Q: What does HSE give for Tl2BaSe2O8 [R-3m]?
A: The B_0 is 23 GPa.

Task: estimate the r²SCAN result for TaFeRh6 intermetallic [P4/mmm].
Answer: B_0 265 GPa

Task: estimate the SevenNet-0 (machine-learned potential) result for the potassium iridium fluoride KIrF6 [R-3m].
Answer: B_0 16 GPa

Task: estimate the r²SCAN result for BeHg2Cu5Ge2Te10 [I-42m].
Answer: B_0 53 GPa

Task: estimate the r2SCAN+U result for the strontium molybdenum oxide Sr2Mo3O8 [P6_3mc].
Answer: B_0 139 GPa

When B6O (R-3m) is measured, the bulk modulus is 221 GPa (ceramic, 298 K, with <1% B2O3, extrapolated to zero porosity).
Task: estimate the GGA-PBEsol result for B6O [R-3m].
Answer: B_0 233 GPa

Q: What does r2SCAN+rVV10 give for Ba2Y3Te6 [C2/m]?
A: The B_0 is 38 GPa.

Task: estimate the PET-MAD-S 1.6 (machine-learned potential) result for Na2K2PoTe [P4mm] (m/n superlattice, m = 1, n = 1).
Answer: B_0 17 GPa

Task: estimate the PET-OMat-S (machine-learned potential) result for the hafnium tin lead arsenide Hf4SnPbAs6 [I-42m].
Answer: B_0 101 GPa

Task: estimate the r²SCAN result for Y3Mg3AgGa2 intermetallic [P-62m].
Answer: B_0 65 GPa

Q: What does r2SCAN+rVV10 give for the strontium lanthanum oxide Sr3LaO4 [Pm-3m]?
A: The B_0 is 109 GPa.

Q: What does r²SCAN give for the lanthanum palladium phosphide La2Pd6P3 [P-62m]?
A: The B_0 is 129 GPa.

Q: What does r2SCAN+rVV10 give for the copper telluride Cu2Te3 [R-3m]?
A: The B_0 is 66 GPa.

Task: estimate the r2SCAN+rVV10 result for BaZrPd2Sb2 [P-3m1].
Answer: B_0 77 GPa

Q: What does r2SCAN+rVV10 give for C6H2Ag2N2O4 [P4_3]?
A: The B_0 is 38 GPa.

Task: estimate the r²SCAN result for the scandium tantalum niobium oxide ScTaNbO6 [P4_2nm].
Answer: B_0 223 GPa

Task: estimate the r2SCAN+rVV10 result for LiBNH5 [Pbca].
Answer: B_0 21 GPa

Task: estimate the r²SCAN result for La3Mg4Ir4 intermetallic [Immm].
Answer: B_0 88 GPa

Task: estimate the r2SCAN+rVV10 result for the vanadium telluride VTe2 [C2/m].
Answer: B_0 36 GPa

Task: estimate the EAM (force field) result for Co5NiCu [R3m].
Answer: B_0 167 GPa

Q: What does r²SCAN give for Sr4Mg3Rh2 intermetallic [C2/m]?
A: The B_0 is 27 GPa.

Q: What does HISS give for the zirconium magnesium silicide ZrMgSi [P-6m2]?
A: The B_0 is 104 GPa.

Task: estimate the r²SCAN result for ScZrRh [Cmcm].
Answer: B_0 106 GPa

Task: estimate the r2SCAN+rVV10 result for BaSrNiIr [R3m].
Answer: B_0 27 GPa